Within DFT-PBEsol, Sr4PBiSe (No. 107) is found to have a cell volume (14 atoms) of 507.3 Å³ and a volume per atom of 36.24 Å³.
Within rev-vdW-DF2, WZrSe4 (No. 35) is found to have a cell volume (Z = 2) of 274.1 Å³.
Pb3TiO6 (No. 100) was studied in DFT-PBEsol, where its cell volume equals 591.6 Å³ and its number of atoms in the cell equals 40.
TiOsRuSi (No. 216) was studied in MS-PBEl, where its cell volume (Z = 4) equals 214.5 Å³.
wurtzite HgSe (No. 186) was studied in SCAN+rVV10, where its cell volume (Z = 2) equals 115.5 Å³ and its volume per atom equals 28.88 Å³.
Within DFT-r2SCAN, Ba2PdO2F2 (No. 139) is found to have a cell volume (14 atoms) of 242.6 Å³.
HfTa2TiO8 (P2/m) was studied in DFT-PBEsol (remark: doubtful), where its cell volume equals 139.6 Å³, its number of atoms in the cell equals 12 and its volume per atom equals 11.63 Å³.
LaRhSi (No. 129) was studied in r²SCAN+rVV10, where its cell volume equals 125.8 Å³ and its number of atoms in the cell equals 6.
Within DFT-PBE, monoclinic BaCO3 (No. 11) is found to have a cell volume (10 atoms) of 162.2 Å³.
Ti3SSe5 (No. 156) was studied in rVV10, where its cell volume equals 197.8 Å³ and its number of formula units Z equals 1.
InGaNSb (Pmn21) was studied in MACE-MPA-0 (machine-learned potential), where its cell volume equals 174.6 Å³, its number of formula units Z equals 2 and its volume per atom equals 21.82 Å³.
α-GaGeTe was studied in DFT-HSE06, where its cell volume (hexagonal axes, 18 atoms) equals 530.8 Å³.
MgLaY (Cmcm) was studied in DFT-PBEsol, where its cell volume (12 atoms) equals 356.1 Å³ and its volume per atom equals 29.67 Å³.
Within DFT-PBE, LaFeO2S (No. 123) is found to have a cell volume (Z = 1) of 72.45 Å³ and a volume per atom of 14.49 Å³.
Within DFT-r2SCAN, Ca2CuInO3S (P4/nmm) is found to have a cell volume (Z = 2) of 242.7 Å³ and a volume per atom of 15.17 Å³.
Within vdW-DF-cx, SnSb (No. 164) is found to have a cell volume of 131.5 Å³ and a number of formula units Z of 2.
α-quartz SiO2 (P3221) was studied in DFT-r2SCAN, where its cell volume equals 113.6 Å³ and its number of atoms in the cell equals 9.
Within DFT-r2SCAN, Co4Ir3 (I4/mmm) is found to have a cell volume of 175.4 Å³ and a number of atoms in the cell of 14.
Within DFT-r2SCAN, Lu2NiPd (No. 225) is found to have a cell volume of 301.3 Å³, a number of formula units Z of 4 and a volume per atom of 18.83 Å³.
Within DFT-r2SCAN, KLaAg6Sc3SbO12 (No. 149) is found to have a cell volume of 366.5 Å³, a number of formula units Z of 1 and a volume per atom of 15.27 Å³.
Ba5FeMo4O20 (No. 88) was studied in r²SCAN+U, where its cell volume equals 1990 Å³ and its number of formula units Z equals 4.
TlNb6Te8 (No. 147) was studied in r²SCAN+rVV10, where its cell volume (15 atoms) equals 367.3 Å³ and its volume per atom equals 24.49 Å³.
Within DFT-r2SCAN, SnSi2 (I-4m2) is found to have a cell volume (Z = 4) of 295.3 Å³.
Within DFT-PBEsol, Sc4AlN5 (No. 139) is found to have a cell volume of 214.2 Å³, a number of formula units Z of 2 and a volume per atom of 10.71 Å³.
NiO2 (No. 87) was studied in DFT (LDA), where its cell volume (24 atoms) equals 241.1 Å³.
HgCdTe2 (Cmmm) was studied in r²SCAN+rVV10, where its cell volume (16 atoms) equals 585.0 Å³ and its volume per atom equals 36.56 Å³.
Within DFT-r2SCAN, Sc4ZrLi5 (P4/mmm) is found to have a cell volume of 208.0 Å³ and a number of formula units Z of 1.
KBiHfS4 (No. 25) was studied in DFT-r2SCAN, where its cell volume (Z = 2) equals 407.0 Å³.
Mo2Pt2Se5Te3 (P3m1) was studied in r²SCAN+rVV10, where its cell volume (12 atoms) equals 280.0 Å³ and its volume per atom equals 23.33 Å³.
ScRhPt2 (No. 12) was studied in DFT-HSE06, where its cell volume (Z = 2) equals 122.1 Å³.
Within DFT-r2SCAN, Mn3Ni3GeAs2 (No. 156) is found to have a cell volume of 131.2 Å³ and a number of formula units Z of 1.
SnO2 (No. 227) was studied in rigid-ion Morse (force field), where its cell volume equals 727.0 Å³ and its number of formula units Z equals 16.